1. orthorhombic YF3, Zn_i migration, +2 charge state: HSE06 barrier to migration in the [0 1 0] direction 1.43 eV
2. ordered zinc blende In0.5Ga0.5As, F_i migration, -1 charge state: RPA+ on HSE06's orbitals (remark: The lowest form's or the saddle's largest moves, in the smaller cell and then in HSE06, add up to over 0.8 Å, so HSE06's value is less sure; The program warned of gap_may_close; not checked against measurements) E_mig (within the (0 0 1) plane) 0.69 eV
3. rhombohedral Y6TeO12 (space group R-3, #148), migration of the yttrium vacancy, ion charge: 3, path: the easiest: r2SCAN on a learned potential's paths migration energy barrier 2.83 eV
4. zinc blende CdTe, Na_i migration, +1 charge state: HSE06 barrier to long-range migration in three dimensions 0.58 eV
5. monoclinic ZrO2, Au_i migration, +3 charge state: r2SCAN E_mig within the (1 0 0) plane 3.72 eV, three-dimensional diffusion barrier (upper limit) 3.82 eV
6. CsCl-type CsI, migration of the cesium vacancy, -1 charge state: HSE06 (remark: not checked against measurements) E_mig for a single NN jump of 4.62 Å 0.31 eV
7. ordered ferroelectric Hf0.5Zr0.5O2, Cu_i migration, +1 charge state: HSE06 (remark: this method missed its lab check) ΔE_m ([1 0 0] direction) 1.11 eV
8. Al2O3 (space group C2/m), P migration by the interstitial mechanism, θ-phase, charge +5: HSE06 (remark: r2SCAN's barrier changed by +0.41 eV from the smaller supercell to the larger, so it may not be converged in the cell's size; In r2SCAN a form with the displaced host atom further from the guest, or the host further rearranged, lies up to 0.6 eV below the lowest compact form) barrier to migration in the [0 1 0] direction 2.86 eV